Formula & Symmetry & Method & Volume of the conventional unit cell (Z = 2) [Å³] & Volume per atom [Å³] \\
\hline
CuO & P42/mmc & LDA & 41.40 & 10.35 \\